First-principles data

manganese tungsten oxide (Mn<sub>3</sub>WO<sub>6</sub>) in R-3 was studied in r2SCAN+U, where its Mn-projected mean phonon frequency equals 188 cm-1, its W-projected mean phonon frequency equals 176 cm-1 and its O-projected mean phonon frequency equals 413 cm-1.